When Rb2TlAg2Br7 (I4/mmm, No. 139) is calculated with r²SCAN+rVV10, the wavelength (dip in reflectance) is 510 nm and the reflectance (dip in reflectance) is 3 %.
When Fe5Co3 (Immm, No. 71) is calculated with r2SCAN, the wavelength (dip in reflectance) is 480 nm and the reflectance (dip in reflectance) is 50 %.
We ran r²SCAN+rVV10 on BaCaRh2Ge2 (P4mm, No. 99) and found that its wavelength (dip in reflectance) is 470 nm and its reflectance (dip in reflectance) is 33 %.
We ran r²SCAN+rVV10 on Ba3InBi (C2/m, No. 12) and found that its wavelength (dip in reflectance) is 440 nm and its reflectance (dip in reflectance) is 38 %.
We ran r2SCAN on Mg4Cu3Au (P4/mmm) and found that its wavelength (dip in reflectance) is 610 nm and its reflectance (dip in reflectance) is 77 %.
We ran r2SCAN on La3MgN3 (P4/mmm) and found that its wavelength (dip in reflectance) is 450 nm and its reflectance (dip in reflectance) is 20 %.
When Ba2AgZn (P4/mmm, No. 123) is calculated with r2SCAN, the wavelength (dip in reflectance) is 590 nm and the reflectance (dip in reflectance) is 31 %.
We ran r2SCAN on Y2Co3Al14 (P63/mmc) and found that its wavelength (dip in reflectance) is 400 nm and its reflectance (dip in reflectance) is 55 %.
We ran r2SCAN on Sr5Ca2Sn3N2 (Cmmm, No. 65) and found that its wavelength (dip in reflectance) is 410 nm and its reflectance (dip in reflectance) is 36 %.
We ran r2SCAN on ScMnCu4Ga2 (P4/mmm) and found that its wavelength (dip in reflectance) is 440 nm and its reflectance (dip in reflectance) is 41 %.
When Ba4N12Te (R-3, No. 148) is calculated with r2SCAN, the wavelength (dip in reflectance) is 410 nm and the reflectance (dip in reflectance) is 6 %.
When Y2RuSi (P2_1/m, No. 11) is calculated with r2SCAN, the wavelength (dip in reflectance) is 550 nm and the reflectance (dip in reflectance) is 51 %.
When Ta2GeB (P6_3/mmc, No. 194) is calculated with r2SCAN, the wavelength (dip in reflectance) is 550 nm and the reflectance (dip in reflectance) is 44 %.
We ran r²SCAN+rVV10 on La2SiAs (Cmcm, No. 63) and found that its wavelength (dip in reflectance) is 490 nm and its reflectance (dip in reflectance) is 36 %.
When La3RhIrPdSn3 (P-6, No. 174) is calculated with r2SCAN, the wavelength (dip in reflectance) is 700 nm and the reflectance (dip in reflectance) is 49 %.
We ran r2SCAN on La2Ni4InAl (P-3m1, No. 164) and found that its wavelength (dip in reflectance) is 740 nm and its reflectance (dip in reflectance) is 53 %.
When TiCo4Ga (F-43m, No. 216) is calculated with r2SCAN, the wavelength (dip in reflectance) is 500 nm and the reflectance (dip in reflectance) is 55 %.
We ran r²SCAN+rVV10 on SrScAs (I4/mmm, No. 139) and found that its wavelength (dip in reflectance) is 650 nm and its reflectance (dip in reflectance) is 21 %.
We ran r2SCAN on HfRhSn (F-43m, No. 216) and found that its wavelength (dip in reflectance) is 460 nm and its reflectance (dip in reflectance) is 46 %.
When Y2AuAs (Cmcm) is calculated with r2SCAN, the wavelength (dip in reflectance) is 620 nm and the reflectance (dip in reflectance) is 35 %.
When Ti2TeSe3 (Pm) is calculated with r²SCAN+rVV10, the wavelength (dip in reflectance) is 520 nm and the reflectance (dip in reflectance) is 30 %.
We ran r2SCAN on SrCoNi2 (R-3m, No. 166) and found that its wavelength (dip in reflectance) is 510 nm and its reflectance (dip in reflectance) is 49 %.
When Ca5In (P4/mmm, No. 123) is calculated with r2SCAN, the wavelength (dip in reflectance) is 400 nm and the reflectance (dip in reflectance) is 39 %.
We ran r2SCAN on LaMn2Al9 (P6/mmm, No. 191) and found that its wavelength (dip in reflectance) is 520 nm and its reflectance (dip in reflectance) is 52 %.
We ran r2SCAN on MnNiCuGa (F-43m) and found that its wavelength (dip in reflectance) is 400 nm and its reflectance (dip in reflectance) is 37 %.
When ErCr2Si2 (I4/mmm) is calculated with r2SCAN, the wavelength (dip in reflectance) is 460 nm and the reflectance (dip in reflectance) is 40 %.
When Ti6Sn2As (P-62m) is calculated with r2SCAN, the wavelength (dip in reflectance) is 570 nm and the reflectance (dip in reflectance) is 44 %.
When Ca2PtGa10 (I4/mmm, No. 139) is calculated with r2SCAN, the wavelength (dip in reflectance) is 730 nm and the reflectance (dip in reflectance) is 53 %.
When ZrPd2Au6 (C2/m, No. 12) is calculated with r2SCAN, the wavelength (dip in reflectance) is 620 nm and the reflectance (dip in reflectance) is 53 %.
When Y2Pd4ZnSn3 (P-4m2, No. 115) is calculated with r2SCAN, the wavelength (dip in reflectance) is 410 nm and the reflectance (dip in reflectance) is 34 %.
We ran r2SCAN on α-Ce (Fm-3m) and found that its wavelength (dip in reflectance) is 610 nm and its reflectance (dip in reflectance) is 71 %.
When SrRuSn3 (I4mm) is calculated with r2SCAN, the wavelength (dip in reflectance) is 410 nm and the reflectance (dip in reflectance) is 41 %.